Computed values

When Au3NbS2SeTe (space group Cm, monoclinic) is calculated with WC (remark: doubtful: it includes the strain energy of another functional's geometry), the ΔH_f is -0.30 eV per atom. We ran r²SCAN+rVV10 on AgInTe2 (space group R3m) and found that its C11 is 62.9 GPa, its C12 is 41.9 GPa, its C13 is 27.6 GPa, its C33 is 61.5 GPa, its C44 is 9.2 GPa and its C14 is -3.8 GPa. When BaRuIrO6 (space group P312) is calculated with r²SCAN shifted to the HSE06 gap, the theoretical blueshift of the absorption onset from the bandgap is 0.24 eV, the direct absorption edge (α = 10 μm⁻¹) is 2.11 eV, the direct optical absorption coefficient α at λ = 589 nm is 9.4 per μm and the limiting efficiency of a 0.5-micrometre-thick solar cell based on the direct absorption spectrum is 21.1 %. When As4HfNi3PdTiZr (space group Pm, monoclinic) is calculated with r²SCAN, the As 4p orbital occupancy per atom is 3.8 and the band center ε_4p − E_F of occupied As states is -4.40 eV. When a neutral Ni vacancy (V(Ni)) in NiO6Si2Zn (space group C2/c, monoclinic) (Ni-rich) is calculated with r²SCAN+U, the E_form is 5.63 eV. When LaRuP2 (space group P21/m) is calculated with r²SCAN, the La 5d orbital occupancy per atom is 2.0, the band center ε_5d − E_F of occupied La states is -3.13 eV, the La 4f orbital occupancy per atom is 0.2, the band center ε_4f − E_F of occupied La states is -2.02 eV, the Ru 4d orbital occupancy per atom is 7.4 and the band center ε_4d − E_F of occupied Ru states is -3.02 eV. We ran r²SCAN+SOC on n-type conduction in indium monosulfide (InS) (space group R-3m, rhombohedral) and found that its Seebeck coefficient at 900 K and a carrier concentration of 1e+18 cm⁻³ is -427 μV K⁻¹, its Seebeck coefficient at 900 K and a carrier concentration of 1e+19 cm⁻³ is -237 μV K⁻¹ and its Seebeck coefficient at 900 K and a carrier concentration of 1e+20 cm⁻³ is -99 μV K⁻¹. Measurements on unstrained LuVO4 (I41/amd) find a band gap of 3.8 eV (single crystal). When scheelite-type lutetium orthovanadate (space group I4_1/a, tetragonal) (+2.4% uniaxial strain along [100]) is calculated with r²SCAN, the theoretical lowest direct bandgap is 2.825 eV. We ran r²SCAN on CaRhSn2 (space group Cmcm) and found that its volume per atom is 22.2 Å³ per atom. We ran r²SCAN on CoCuHfIn (space group F-43m, cubic) and found that its C11 is 202 GPa, its C12 is 106 GPa and its C44 is 95.1 GPa. When cubic GeTe(110) contacted by tetragonal Nb5Se4(100) is calculated with r²SCAN+rVV10 with HSE06 band edges (remark: this method failed a lab check: a barrier's change between two metals on one substrate), the n-SBH is 0.02 eV and the p-SBH is 0.26 eV. We ran r²SCAN+rVV10 shifted to the HSE06 gap on CsTmCoS3 (space group Cmcm) and found that its refractive index n_a at 589 nm is 2.42, its refractive index n_b at 589 nm is 2.13 and its c-axis refractive index at 589 nm is 2.50. When Br3RhTe6 (space group R-3c, rhombohedral) (at 300 K) is calculated with r²SCAN+rVV10, the third-order anharmonic force in classically sampled thermal configurations as a percent of the harmonic force is 18, the four-phonon percentage of the total scattering rate of heat-carrying phonons is 14 and the coherences' conductivity κ_C as a percentage of total lattice thermal conductivity is 9. We ran rev-vdW-DF2 on Sn3Pt2Se10 (space group P-3m1) and found that its volume per atom is 23.8 Å³ per atom. We ran PBEsol on Pb3Zn2Te5 (space group I-4m2) (remark: without LO-TO splitting) and found that its maximum zone-center phonon frequency (no LO-TO splitting) is 169 1/cm. When CuSi2Ta (space group P4/nmm, tetragonal) (on the lattice of HfCuSi2) is calculated with PBEsol, the lowest zone-centre optic mode frequency (negative when imaginary) is 92.34 1/cm. We ran HSE06+SOC on PPtSc (space group Pnma, orthorhombic) and found that its S (undoped, τ ∝ 1/DOS, 300 K) is -15 μV K⁻¹, its S (undoped, τ ∝ 1/DOS, 600 K) is -23 μV K⁻¹ and its S (undoped, τ ∝ 1/DOS, 900 K) is -29 μV K⁻¹. We ran r²SCAN on Cu4La (space group I4/mmm, tetragonal) and found that its N(E_F) is 0.50 per eV per atom. When Ruddlesden-Popper Cu2F7K3(101) (terminated by half a layer of F, with CuF, F and K beneath) is calculated with r²SCAN, the directionally averaged tensile surface stress is -0.1 N/m. When CdMgSe7Zn5 (space group R3m, rhombohedral) is calculated with LDA, the volume per atom is 22.9 Å³ per atom. We ran r²SCAN on LaMg2Zn4(211) (space group I4/mmm, tetragonal) and found that its specific surface energy is 0.96 J/m^2. When Cu8Fe2O21P4 (space group C2, monoclinic) is calculated with r²SCAN+U and HSE06, the strongest infrared line wavenumber is 994 1/cm, the intensity of the strongest IR band is 3220 km/mol, the ΣI_IR is 27978 km/mol and the highest polar LO phonon frequency is 1139 1/cm. We ran r²SCAN+rVV10 on NpO2F2 (space group R-3m) and found that its theoretical min. direct gap is 0.91 eV and its theoretical SOC-corrected band gap is 0.49 eV. We ran the study of adsorption in HSE06+D4 (starting from r²SCAN's structures) on HfNTi2(13-1) (space group C2/m, monoclinic) and found that its hydrogen adsorption energy E_ads at the HSE06-D4 level is -1.65 eV, its nitrogen adsorption energy E_ads at the HSE06-D4 level is -4.67 eV and its HSE06-D4 adsorption energy of H relative to that of N is 3.016 eV. We ran r²SCAN+rVV10 on CeCs2LaSe4 (space group P-3m1, trigonal) and found that its ΔE_hull is 0.0 meV per atom, its E_coh is 4.68 eV per atom and its D_calc is 5.07 g/cc. We ran PBEsol on a (100) slab of Ag4Zn5 (about 8 Å thick ({110} on the underlying cubic axes), with Mg for the outermost Ag) and found that its mean nearest-neighbor separation is 2.642 Å, its geometric thickness (center to center of the outermost atoms) is 6.968 Å and its distance from a substituted site to the nearest host atom in the film is 2.805 Å. When ScTi3N4 (space group Cmmm) is calculated with HSE06, the theoretical band-gap energy is 0.00 eV. When I2OSr2 (space group Ibam, orthorhombic) (+2% biaxial strain in the (100) plane) is calculated with r²SCAN, the lowest zone-centre optic mode frequency (negative when imaginary) is 44.93 1/cm, the average electronic part of the relative permittivity is 3.647 and the mean long-wavelength refractive index is 1.910. When F8HfSn2 (space group C2/m, monoclinic) is calculated with r²SCAN+rVV10, the volume per atom is 16.6 Å³ per atom. When a neutral Se vacancy (Vac(Se)) (site 3 of 4) in a sheet of Se8V3W (36-atom cell, from the pure elements) is calculated with HSE06 (remark: doubtful: it includes the strain energy of another functional's geometry), the E_form is 2.21 eV. We ran PET-MAD-S 1.6+D3(BJ) (machine-learned potential) on Cu2O3Si (space group Cmc2_1, orthorhombic) (+1.6% biaxial strain in the (100) plane) and found that its lowest zone-centre optic mode frequency (negative when imaginary) is 57.30 1/cm. We ran r²SCAN on AsSc8Se3Te4 (space group R-3m, rhombohedral) and found that its Sc 3d contribution to N(E_F) in states per eV per Sc atom is 0.85, its As 4s contribution to N(E_F) in states per eV per As atom is 0.005, its As 4p contribution to N(E_F) in states per eV per As atom is 0.037, its Te 5s contribution to N(E_F) in states per eV per Te atom is 0.004, its Te 5p contribution to N(E_F) in states per eV per Te atom is 0.071 and its Se 4p contribution to N(E_F) in states per eV per Se atom is 0.032.